Calculated properties

- CeCs2S2Br2 [I4/mmm]: r2SCAN+rVV10 density of states effective mass for electrons 46 mₑ, N_c at 300 K 7.8e+21 cm^-3, gap to the next-higher conduction band 0.02 eV, m_h* 0.71 mₑ, m*_DOS,h 1.7 mₑ, N_v at 300 K 5.5e+19 cm^-3
- a-O66.67Sn33.33, substitutional C impurity at the O site, site-averaged: HSE (remark: this method failed its lab check; a learned potential made the glass; often metastable) charge-state transition level (+2/0) referenced to the VBM 2.87 eV, charge-state transition level (+2/0) under the CBM -0.56 eV
- SnNiPoO [P4/nmm]: r2SCAN+rVV10 calculated electronic band gap E_g with SOC included 0.00 eV
- ScNi2(110) on top of cubic ZnS(110): r2SCAN+rVV10 (remark: this method failed a lab check: work of separation) work of separation 1.89 J/m2